Computed values

When holes in the valence band of RbAu(SO4)2 (P-1) is calculated with HSE06 + SOC, the max. power factor/τ (T = 300 K) is 7.0 ×10¹⁰ W/(m K² s), the max. power factor/τ (T = 600 K) is 12 ×10¹⁰ W/(m K² s) and the max. power factor/τ (T = 900 K) is 14 ×10¹⁰ W/(m K² s).